DFT results

formula; symmetry; system; theory; result
YMg14Cu; P-6m2; -; DFT-r2SCAN; "absorption of a small sphere in water (400 to 700 nm) 11 μm²/μm³; absorption of a small sphere in water (700 to 1350 nm) 1.8 μm²/μm³"
NbB3; R-3m; -; PBEsol+DMFT; "largest lasting moment of a d shell in the paramagnet 0.072 μB; largest instantaneous moment of a d shell 1.674 μB; mass enhancement of the quasiparticles 1.051"
BaPt2Sb2; C2/m; -; r2SCAN+rVV10; "field gradient Vzz (Ba) -8.39 ×10²¹ V/m²; field gradient's asymmetry (Ba) 0.51; quadrupole coupling size (Ba) 47.9 MHz; highest NQR line (Ba) 25.0 MHz; field gradient Vzz (Sb) 22.5 ×10²¹ V/m²; field gradient's asymmetry (Sb) 0.39"
PbLaFe2O6; Imm2; -; r2SCAN+U; "mean Bader charge (Pb) 1.43 e; mean Bader charge (La) 2.19 e; mean Bader charge (Fe) 1.95 e; mean Bader charge (O) -1.25 e"
La2MoO5; I4/m; -; DFT-HSE06; calculated band gap 1.64 eV
SrCaCu2Sb2; P-3m1; -; DFT-r2SCAN; "absorption of a small sphere in water (400 to 700 nm) 13 μm²/μm³; absorption of a small sphere in water (700 to 1350 nm) 0.41 μm²/μm³"
CaNi0.5Fe0.5Si2O6; C2/c; disordered solid solution; r2SCAN+U; "mixing energy 1.1 meV/atom; interaction parameter 0.045 eV per shared site; density 3.73 g/cm³; volume above Vegard's law 0.0 %"
HfZr2TiN4; Pmmm; -; HSEsol; calculated band gap 0.00 eV